At the r2SCAN level, Ga2Sc4O [I4/mmm] shows a reflectance at a wavelength of 450 nm of 46 %, a reflectance at a wavelength of 550 nm of 48 %, a reflectance at a wavelength of 633 nm of 49 % and a reflectance at a wavelength of 650 nm of 49 %.